First-principles data

crystal & space group & theory & result \\
\hline
AlLiGeN2 & P-3m1 & r2SCAN+rVV10 & unit cell volume (10 atoms) 117.0 Å³ \\
Co3Pr2Ge5 & Ibam & r2SCAN & unit cell volume (40 atoms) 684.8 Å³; volume per atom 17.12 Å³ \\
KCuC2 & P4/mmm & r2SCAN & unit cell volume 89.20 Å³; number of formula units Z 1 \\
Ag2LiH6 & P321 & PBEsol & unit cell volume 79.76 Å³; number of atoms in the cell 9 \\
ZnCd2S3 & P-3m1 & N12-SX & unit cell volume 112.3 Å³; number of atoms in the cell 6 \\
Sr2AlTaO6 (strontium aluminum tantalate) & P4/mmm & r2SCAN & unit cell volume (10 atoms) 120.4 Å³ \\
AgYKTe4 & P4/nmm & r2SCAN+rVV10 & unit cell volume 415.9 Å³; number of formula units Z 2 \\
Nb5Ge3 & I4/mcm & LAK & unit cell volume 552.3 Å³; number of formula units Z 4 \\